GdO(IO3) (space group Pca2_1, No. 29)
functional: r²SCAN+rVV10
hole DOS effective mass: 5.1 m0
valence-band effective DOS at room temperature: 2.9e+20 per cm³
spacing between the uppermost valence band and the next one of like spin: 0.00 eV

dittmarite-type NH4MnPO4·H2O
functional: r²SCAN+U+rVV10
hole DOS effective mass: 10 m0
valence-band effective DOS at room temperature: 8.4e+20 per cm³
spacing between the uppermost valence band and the next one of like spin: 0.15 eV